Compound  Space group  Method  Result
AlInGa2PSb3  Pm  r2SCAN  volume of the conventional unit cell 225.7 Å³; number of formula units Z 1
AlPSnS  P3m1  rev-vdW-DF2  conventional cell volume 97.56 Å³; number of atoms in the cell 4; volume per atom 24.39 Å³
D024 TiNi3  -  r2SCAN+D4  unit cell volume (16 atoms) 180.8 Å³
rocksalt sodium fluoride  -  SCAN  unit cell volume (Z = 4) 96.41 Å³
B2O3 (boron oxide)  No. 43  r2SCAN  volume of the unit cell 482.4 Å³; number of formula units Z 8
BaYSb  I4/mmm  PBEsol  unit cell volume (12 atoms) 412.4 Å³
PbMg2MoO6  No. 63  r2SCANh  volume of the conventional unit cell 566.4 Å³; number of formula units Z 4; volume per atom 14.16 Å³
Hf2ZrC2N  No. 164  PBE  volume of the conventional unit cell (Z = 1) 75.02 Å³; volume per atom 12.50 Å³
GaAl2As2P  No. 119  r2SCAN  conventional cell volume 264.0 Å³; number of atoms in the cell 12
RbAgV2Se4  No. 166  r2SCAN  volume of the unit cell (hexagonal axes, Z = 3) 543.6 Å³; volume per atom 22.65 Å³
BPH4  No. 51  r2SCAN+rVV10  volume of the conventional unit cell 119.5 Å³; number of formula units Z 2
Ta3W2Rh  No. 123  PBEsol  cell volume V 97.71 Å³; number of formula units Z 1; volume per atom 16.28 Å³